Calculated properties

compound; symmetry; functional; remark; result
Y4Ag3In; R-3m; r²SCAN; -; "energy above hull 7 meV/atom; cohesive energy 3.84 eV/atom; states at Fermi level 0.72 per eV per atom; unenhanced Sommerfeld coefficient 13.52 mJ/(mol K²); density 6.70 g/cm³"
HfZr2InN; P4/mmm, #123; r²SCAN; -; "energy above hull 100 meV/atom; cohesive energy 5.91 eV/atom; states at Fermi level 0.69 per eV per atom; unenhanced Sommerfeld coefficient 8.20 mJ/(mol K²); density 8.95 g/cm³; formation energy with spin-orbit coupling -0.930 eV/atom"
SrCaZnIn; F-43m; r²SCAN; -; "energy above hull 57 meV/atom; cohesive energy 2.31 eV/atom; states at Fermi level 0.58 per eV per atom; unenhanced Sommerfeld coefficient 5.48 mJ/(mol K²); density 4.39 g/cm³"
YZn2Al; Cmcm; r²SCAN; -; "energy above hull 5 meV/atom; cohesive energy 3.12 eV/atom; states at Fermi level 0.28 per eV per atom; unenhanced Sommerfeld coefficient 2.68 mJ/(mol K²); density 5.53 g/cm³"
MgTi2Ta; P4/mmm, #123; r²SCAN; -; "energy above hull 116 meV/atom; cohesive energy 4.65 eV/atom; states at Fermi level 1.06 per eV per atom; unenhanced Sommerfeld coefficient 10.04 mJ/(mol K²); density 6.68 g/cm³; formation energy with spin-orbit coupling 0.110 eV/atom"
ordered Ag2In2.5Ga0.5; C2/m, #12; r²SCAN; -; "energy above hull 84 meV/atom; cohesive energy 2.60 eV/atom; states at Fermi level 0.35 per eV per atom; unenhanced Sommerfeld coefficient 4.05 mJ/(mol K²); density 8.23 g/cm³"
NbPd14In; P4/mmm; r²SCAN; -; "energy above hull 41 meV/atom; cohesive energy 4.40 eV/atom; states at Fermi level 0.86 per eV per atom; unenhanced Sommerfeld coefficient 32.3 mJ/(mol K²); density 11.52 g/cm³"
NbV2O7; Pa-3, #205; r²SCAN; -; "energy above hull 34 meV/atom; cohesive energy 6.23 eV/atom; states at Fermi level 0.36 per eV per atom; unenhanced Sommerfeld coefficient 8.6 mJ/(mol K²); density 3.05 g/cm³"
Y2Ru2Si; C2/c, #15; r²SCAN; -; "energy above hull 43 meV/atom; cohesive energy 5.72 eV/atom; states at Fermi level 0.43 per eV per atom; unenhanced Sommerfeld coefficient 5.10 mJ/(mol K²); density 6.91 g/cm³"
CaCu3Sn2; C2/m; r²SCAN; -; "energy above hull 70 meV/atom; cohesive energy 3.59 eV/atom; states at Fermi level 0.35 per eV per atom; unenhanced Sommerfeld coefficient 4.98 mJ/(mol K²); density 6.48 g/cm³; formation energy with spin-orbit coupling -0.212 eV/atom"
Zr2RuGa8; P4/mmm, #123; r²SCAN; -; "energy above hull 31 meV/atom; cohesive energy 4.15 eV/atom; states at Fermi level 0.39 per eV per atom; unenhanced Sommerfeld coefficient 10.0 mJ/(mol K²); density 7.50 g/cm³"
SrRh6Sb3As; P-6m2, #187; r²SCAN; -; "energy above hull 26 meV/atom; cohesive energy 4.69 eV/atom; states at Fermi level 0.57 per eV per atom; unenhanced Sommerfeld coefficient 14.6 mJ/(mol K²); density 9.75 g/cm³; formation energy with spin-orbit coupling -0.596 eV/atom"
SrCuMnSe3; Cmcm, #63; r²SCAN; -; "energy above hull 63 meV/atom; cohesive energy 3.87 eV/atom; states at Fermi level 0.45 per eV per atom; unenhanced Sommerfeld coefficient 6.42 mJ/(mol K²); density 5.61 g/cm³"
EuPdSi; P213; r²SCAN; -; "energy above hull 0.0 meV/atom; cohesive energy 4.50 eV/atom; states at Fermi level 0.48 per eV per atom; unenhanced Sommerfeld coefficient 3.36 mJ/(mol K²); density 7.17 g/cm³"
LaCoGa6; P4/mmm, #123; r²SCAN; -; "energy above hull 15 meV/atom; cohesive energy 3.64 eV/atom; states at Fermi level 0.38 per eV per atom; unenhanced Sommerfeld coefficient 7.20 mJ/(mol K²); density 7.15 g/cm³"
BaIrPdAs2; I-4m2, #119; r²SCAN; -; "energy above hull 92 meV/atom; cohesive energy 4.52 eV/atom; states at Fermi level 0.71 per eV per atom; unenhanced Sommerfeld coefficient 8.35 mJ/(mol K²); density 8.79 g/cm³; formation energy with spin-orbit coupling -0.718 eV/atom"
La3Zn4Ge4; Immm, #71; r²SCAN; -; "energy above hull 0.0 meV/atom; cohesive energy 3.71 eV/atom; states at Fermi level 0.33 per eV per atom; unenhanced Sommerfeld coefficient 8.6 mJ/(mol K²); density 6.85 g/cm³"
La2Au3InGa4; P-4m2, #115; r²SCAN; -; "energy above hull 3 meV/atom; cohesive energy 3.93 eV/atom; states at Fermi level 0.36 per eV per atom; unenhanced Sommerfeld coefficient 8.4 mJ/(mol K²); density 9.84 g/cm³; formation energy with spin-orbit coupling -0.760 eV/atom"
Ti5TaSn2; I4/mmm, #139; r²SCAN; -; "energy above hull 69 meV/atom; cohesive energy 4.99 eV/atom; states at Fermi level 0.73 per eV per atom; unenhanced Sommerfeld coefficient 13.76 mJ/(mol K²); density 7.54 g/cm³; formation energy with spin-orbit coupling -0.252 eV/atom"
Pt2TlSn; Pmmn, #59; r²SCAN; -; "energy above hull 0.0 meV/atom; cohesive energy 4.60 eV/atom; states at Fermi level 0.36 per eV per atom; unenhanced Sommerfeld coefficient 3.36 mJ/(mol K²); density 14.09 g/cm³; formation energy with spin-orbit coupling -0.386 eV/atom"
Y5FeAu2; Pbam, #55; r²SCAN; -; "energy above hull 141 meV/atom; cohesive energy 4.41 eV/atom; states at Fermi level 0.86 per eV per atom; unenhanced Sommerfeld coefficient 16.16 mJ/(mol K²); density 7.31 g/cm³; formation energy with spin-orbit coupling -0.418 eV/atom"
Y2ZrRh3; P-3m1; r²SCAN; -; "energy above hull 34 meV/atom; cohesive energy 5.88 eV/atom; states at Fermi level 0.58 per eV per atom; unenhanced Sommerfeld coefficient 8.28 mJ/(mol K²); density 8.33 g/cm³"
La2Pd9Au; P4/mmm, #123; r²SCAN; -; "energy above hull 74 meV/atom; cohesive energy 4.56 eV/atom; states at Fermi level 0.60 per eV per atom; unenhanced Sommerfeld coefficient 17.0 mJ/(mol K²); density 11.29 g/cm³; formation energy with spin-orbit coupling -0.543 eV/atom"
Ag2CuBr6; P2_1/c, #14; r2SCAN+rVV10; -; "energy above hull 18 meV/atom; cohesive energy 2.48 eV/atom; states at Fermi level 0.16 per eV per atom; unenhanced Sommerfeld coefficient 3.33 mJ/(mol K²); density 5.26 g/cm³"
AgCu2TiS4; I-42m, #121; r²SCAN; -; "energy above hull 52 meV/atom; cohesive energy 4.07 eV/atom; states at Fermi level 0.74 per eV per atom; unenhanced Sommerfeld coefficient 13.92 mJ/(mol K²); density 4.33 g/cm³"
La3Ni3Si; C2/m; r²SCAN; -; "energy above hull 44 meV/atom; cohesive energy 4.79 eV/atom; states at Fermi level 0.79 per eV per atom; unenhanced Sommerfeld coefficient 13.02 mJ/(mol K²); density 6.70 g/cm³"
HoAu3Al7; R-3c, #167; r²SCAN; 4f levels left out; "energy above hull 0.0 meV/atom; states at Fermi level 0.18 per eV per atom; unenhanced Sommerfeld coefficient 4.6 mJ/(mol K²); density 8.03 g/cm³; formation energy with spin-orbit coupling -0.562 eV/atom"
La6Al2Ge; P-62m; r²SCAN; -; "energy above hull 40 meV/atom; cohesive energy 4.28 eV/atom; states at Fermi level 0.71 per eV per atom; unenhanced Sommerfeld coefficient 14.94 mJ/(mol K²); density 5.58 g/cm³"
CaRhPt2B; P4/mmm, #123; r²SCAN; -; "energy above hull 90 meV/atom; cohesive energy 5.72 eV/atom; states at Fermi level 0.09 per eV per atom; unenhanced Sommerfeld coefficient 1.10 mJ/(mol K²); density 11.94 g/cm³; formation energy with spin-orbit coupling -0.670 eV/atom"
MgAu5Te; P4/mmm, #123; r²SCAN; -; "energy above hull 130 meV/atom; cohesive energy 3.19 eV/atom; states at Fermi level 0.38 per eV per atom; unenhanced Sommerfeld coefficient 6.30 mJ/(mol K²); density 13.48 g/cm³; formation energy with spin-orbit coupling -0.173 eV/atom"
Ti2MnCu; P4/mmm, #123; r²SCAN; -; "energy above hull 15 meV/atom; cohesive energy 4.25 eV/atom; states at Fermi level 0.89 per eV per atom; unenhanced Sommerfeld coefficient 8.36 mJ/(mol K²); density 6.53 g/cm³"
MgCu2Si2; I4/mmm, #139; r²SCAN; -; "energy above hull 80 meV/atom; cohesive energy 3.85 eV/atom; states at Fermi level 0.32 per eV per atom; unenhanced Sommerfeld coefficient 3.75 mJ/(mol K²); density 4.63 g/cm³"